Compound  Symmetry  Case  Method  Remark  Result
NbCuO3  C2/m, no. 12  electrons in the conduction band  HSE06 + spin-orbit coupling  -  highest power factor over relaxation time (300 K) 15 ×10¹⁰ W/(m K² s); highest power factor over relaxation time (600 K) 13 ×10¹⁰ W/(m K² s); highest power factor over relaxation time (900 K) 11 ×10¹⁰ W/(m K² s)
rock-salt HoN  -  hole carriers  r²SCAN + spin-orbit coupling  The undoped crystal's own electrons and holes change the coefficient by 10 μV/K or more up to 10¹⁹ per cm³ at 600 K and up to 10²⁰ at 900 K, and the second set's often at heavier doping and lower temperature too. Those values, of which some even have their sign reversed, hang on the gap, and on giving electrons and holes the same relaxation time. r2SCAN usually makes a gap too narrow. In the DFT code and without spin-orbit coupling, HSE06 gives these bands a gap of 0.89 eV  highest power factor over relaxation time (300 K) 12 ×10¹⁰ W/(m K² s); highest power factor over relaxation time (600 K) 49 ×10¹⁰ W/(m K² s); highest power factor over relaxation time (900 K) 110 ×10¹⁰ W/(m K² s)
Sn2Ti3O10  Cmm2, no. 35  hole carriers  HSE06 + spin-orbit coupling  -  highest power factor over relaxation time (300 K) 4.4 ×10¹⁰ W/(m K² s); highest power factor over relaxation time (600 K) 11 ×10¹⁰ W/(m K² s); highest power factor over relaxation time (900 K) 18 ×10¹⁰ W/(m K² s)
Zn2MoO7Te  P2_1, no. 4  electrons in the conduction band  r²SCAN + spin-orbit coupling  -  highest power factor over relaxation time (300 K) 5.6 ×10¹⁰ W/(m K² s); highest power factor over relaxation time (600 K) 10 ×10¹⁰ W/(m K² s); highest power factor over relaxation time (900 K) 12 ×10¹⁰ W/(m K² s)
Ga3AsSe3  Cm, no. 8  electrons in the conduction band  r²SCAN + spin-orbit coupling  The undoped crystal's own electrons and holes change the coefficient by 10 μV/K or more up to 10¹⁸ per cm³ at 900 K, and the second set's often at heavier doping and lower temperature too. Those values hang on the gap, and on giving electrons and holes the same relaxation time. r2SCAN usually makes a gap too narrow. HSE06 gives these bands a gap of 1.31 eV  highest power factor over relaxation time (300 K) 6.2 ×10¹⁰ W/(m K² s); highest power factor over relaxation time (600 K) 22 ×10¹⁰ W/(m K² s); highest power factor over relaxation time (900 K) 44 ×10¹⁰ W/(m K² s)
BaCa2MgSi2O8  P-3m1  electrons  HSE06 + spin-orbit coupling  -  highest power factor over relaxation time (with a coefficient of at least 100 microvolt per K, 600 K) 8.3 ×10¹⁰ W/(m K² s)
InMg2SbN4  Pmn2_1, no. 31  electrons in the conduction band  r²SCAN + spin-orbit coupling  -  highest power factor over relaxation time (300 K) 1.7 ×10¹⁰ W/(m K² s); highest power factor over relaxation time (600 K) 4.6 ×10¹⁰ W/(m K² s); highest power factor over relaxation time (900 K) 8.2 ×10¹⁰ W/(m K² s)
PON  I212121  electrons  HSE06 + spin-orbit coupling  -  highest power factor over relaxation time (with a coefficient of at least 100 microvolt per K, 300 K) 9.3 ×10¹⁰ W/(m K² s)
La2GeI2  R-3m, no. 166  hole carriers  r²SCAN + spin-orbit coupling  The undoped crystal's own electrons and holes change the coefficient by 10 μV/K or more up to 10¹⁹ per cm³ at 600 K and up to 10²⁰ at 900 K, and the second set's often at heavier doping and lower temperature too. Those values, of which some even have their sign reversed, hang on the gap, and on giving electrons and holes the same relaxation time. r2SCAN usually makes a gap too narrow. HSE06 gives these bands a gap of 0.60 eV  highest power factor over relaxation time (300 K) 34 ×10¹⁰ W/(m K² s); highest power factor over relaxation time (600 K) 48 ×10¹⁰ W/(m K² s); highest power factor over relaxation time (900 K) 49 ×10¹⁰ W/(m K² s)
Na3BO3  P21/c  holes  HSE06 + spin-orbit coupling  The holes are so heavy that they may hop rather than move in bands, which the calculation assumes  highest power factor over relaxation time (300 K) 6.8 ×10¹⁰ W/(m K² s); highest power factor over relaxation time (600 K) 7.7 ×10¹⁰ W/(m K² s); highest power factor over relaxation time (900 K) 6.8 ×10¹⁰ W/(m K² s)
AlCuLa2S5  Cmc2_1, no. 36  electrons in the conduction band  r²SCAN + spin-orbit coupling  -  highest power factor over relaxation time (300 K) 4.6 ×10¹⁰ W/(m K² s); highest power factor over relaxation time (600 K) 12 ×10¹⁰ W/(m K² s); highest power factor over relaxation time (900 K) 18 ×10¹⁰ W/(m K² s)
MgSe  R3m, no. 160  electrons in the conduction band  r²SCAN + spin-orbit coupling  -  highest power factor over relaxation time (300 K) 1.9 ×10¹⁰ W/(m K² s); highest power factor over relaxation time (600 K) 5.2 ×10¹⁰ W/(m K² s); highest power factor over relaxation time (900 K) 9.4 ×10¹⁰ W/(m K² s)
CdRb2Cl4  I4/mmm, no. 139  hole carriers  r²SCAN + spin-orbit coupling  -  highest power factor over relaxation time (300 K) 25 ×10¹⁰ W/(m K² s); highest power factor over relaxation time (600 K) 37 ×10¹⁰ W/(m K² s); highest power factor over relaxation time (900 K) 39 ×10¹⁰ W/(m K² s)
HgTlAsS3  Cmce, no. 64  electrons in the conduction band  r²SCAN + spin-orbit coupling  -  highest power factor over relaxation time (with a coefficient of at least 100 microvolt per K, 300 K) 4.0 ×10¹⁰ W/(m K² s)
AuAlTe2  Pccm  electrons  HSE06 + spin-orbit coupling  -  highest power factor over relaxation time (300 K) 2.4 ×10¹⁰ W/(m K² s); highest power factor over relaxation time (600 K) 6.7 ×10¹⁰ W/(m K² s); highest power factor over relaxation time (900 K) 14 ×10¹⁰ W/(m K² s)
MgAg2P2S6  C2/c, no. 15  electrons in the conduction band  r²SCAN + spin-orbit coupling  -  highest power factor over relaxation time (300 K) 8.5 ×10¹⁰ W/(m K² s); highest power factor over relaxation time (600 K) 19 ×10¹⁰ W/(m K² s); highest power factor over relaxation time (900 K) 30 ×10¹⁰ W/(m K² s)
La3TaO7  Cmmm  electrons  HSE06 + spin-orbit coupling  -  highest power factor over relaxation time (300 K) 13 ×10¹⁰ W/(m K² s); highest power factor over relaxation time (600 K) 25 ×10¹⁰ W/(m K² s); highest power factor over relaxation time (900 K) 40 ×10¹⁰ W/(m K² s)
SrYCuTe2S  Cmcm  electrons  HSE06 + spin-orbit coupling  -  highest power factor over relaxation time (300 K) 3.0 ×10¹⁰ W/(m K² s); highest power factor over relaxation time (600 K) 8.2 ×10¹⁰ W/(m K² s); highest power factor over relaxation time (900 K) 15 ×10¹⁰ W/(m K² s)
HgAg2SiTeS3  Cm, no. 8  hole carriers  HSE06 + spin-orbit coupling  -  highest power factor over relaxation time (300 K) 10 ×10¹⁰ W/(m K² s); highest power factor over relaxation time (600 K) 26 ×10¹⁰ W/(m K² s); highest power factor over relaxation time (900 K) 38 ×10¹⁰ W/(m K² s)
BaYAgS3  Cmcm  holes  HSE06 + spin-orbit coupling  -  highest power factor over relaxation time (300 K) 8.6 ×10¹⁰ W/(m K² s); highest power factor over relaxation time (600 K) 24 ×10¹⁰ W/(m K² s); highest power factor over relaxation time (900 K) 37 ×10¹⁰ W/(m K² s)
CuIn3P2Te2  P-4m2  holes  HSE06 + spin-orbit coupling  -  highest power factor over relaxation time (with a coefficient of at least 100 microvolt per K, 300 K) 3.9 ×10¹⁰ W/(m K² s); highest power factor over relaxation time (with a coefficient of at least 100 microvolt per K, 600 K) 19 ×10¹⁰ W/(m K² s)
BaPtS2O8  C2/m, no. 12  electrons in the conduction band  HSE06 + spin-orbit coupling  -  highest power factor over relaxation time (300 K) 21 ×10¹⁰ W/(m K² s); highest power factor over relaxation time (600 K) 28 ×10¹⁰ W/(m K² s); highest power factor over relaxation time (900 K) 33 ×10¹⁰ W/(m K² s)
PdSr2F6  Cmce, no. 64  hole carriers  r²SCAN + spin-orbit coupling  The holes are so heavy that they may hop rather than move in bands, which the calculation assumes  highest power factor over relaxation time (300 K) 2.0 ×10¹⁰ W/(m K² s); highest power factor over relaxation time (600 K) 1.0 ×10¹⁰ W/(m K² s); highest power factor over relaxation time (900 K) 0.71 ×10¹⁰ W/(m K² s)
Zn2Sr2O2TeSe  P3m1, no. 156  electrons in the conduction band  HSE06 + spin-orbit coupling  -  highest power factor over relaxation time (300 K) 2.4 ×10¹⁰ W/(m K² s); highest power factor over relaxation time (600 K) 6.9 ×10¹⁰ W/(m K² s); highest power factor over relaxation time (900 K) 11 ×10¹⁰ W/(m K² s)